Computed values

ThNCl [P4/nmm, No. 129], temperature: 300 by self-consistent phonons (a learned potential corrected by r²SCAN, on DFT's structure as the potential relaxed it when warm) => F<sub>vib</sub>(300 K, SCPH, r2SCAN-corrected MLIP) 2.8 meV/atom, SCPH phonon entropy S<sub>ph</sub>(300 K) from an ML potential with an r²SCAN correction 84.6 J/(mol K), SCPH stabilisation temperature with a machine-learned force field corrected to the r2SCAN level 0.0 K, anharmonicity score at 300 K for classical nuclei from SCPH with an r²SCAN-corrected ML potential 0.17
Cu<sub>21</sub>Mn<sub>3</sub>Si<sub>3</sub>O<sub>12</sub>(PO<sub>4</sub>)<sub>5</sub> [P3, No. 143], temperature: 300 by self-consistent phonons (a learned potential corrected by r²SCAN, on DFT's structure as the potential relaxed it when warm) => F<sub>vib</sub>(300 K, SCPH, r2SCAN-corrected MLIP) 27.4 meV/atom, SCPH phonon entropy S<sub>ph</sub>(300 K) from an ML potential with an r²SCAN correction 1581 J/(mol K), anharmonicity score at 300 K for classical nuclei from SCPH with an r²SCAN-corrected ML potential 0.28